Computed values

| compound | space group | functional | remark | bulk over shear modulus | longitudinal sound speed [km/s] | transverse sound speed [km/s] | mean sound speed [km/s] | Debye temperature [K] | minimum lattice thermal conductivity [W/(m K)] |
|---|---|---|---|---|---|---|---|---|---|
| calcium copper ruthenium oxide Ca2CuRuO6 | P2_1/c | r2SCAN | - | 2.22 | 7.17 | 3.81 | 4.25 | 568 | 1.7 |
| rubidium zinc sulfide Rb2Zn3S4 | Ibam | r2SCAN | - | 1.87 | 3.83 | 2.14 | 2.39 | 246 | 0.54 |
| intermetallic MgPt5Al2 | I4/mmm | r2SCAN | metallic, and in good metals electrons carry most of the heat | 2.51 | 4.52 | 2.31 | 2.59 | 313 | 0.84 |
| intermetallic Hf3RhAu2Al3 | P-62m | r2SCAN | metallic, and in good metals electrons carry most of the heat | 2.10 | 4.73 | 2.56 | 2.85 | 326 | 0.81 |